{"compound": "AcNi2As2", "space_group": "#139", "method": "DFT (r2SCAN)", "formation energy [eV/atom]": -0.84}
{"compound": "TaVGe", "space_group": "#156", "method": "PET-MAD-S 1.6 (machine-learned potential)", "formation energy [eV/atom]": 0.07}
{"compound": "TaWMoAs3", "space_group": "#156", "method": "PW91", "remark": "doubtful: it includes the strain energy of another functional's geometry", "formation energy [eV/atom]": -0.09}
{"compound": "Tl2AgSbSe4", "space_group": "#121", "method": "DFT (r2SCAN)", "formation energy [eV/atom]": -0.31}
{"compound": "TiNi2Pt", "space_group": "#225", "method": "DFT (PBEsol)", "formation energy [eV/atom]": -0.49}
{"compound": "Mg2FeH6", "space_group": "Fm-3m", "method": "DFT (PBEsol)", "formation energy [eV/atom]": -0.39, "experiment": "formation enthalpy -247.2 kJ/mol"}
{"compound": "Cs2KTaS4", "space_group": "#198", "method": "hybrid DFT (HSE06)", "formation energy [eV/atom]": -1.39}
{"compound": "NaTe2O4Cl", "space_group": "P4/mmm", "method": "r2SCAN+rVV10", "formation energy [eV/atom]": -1.27}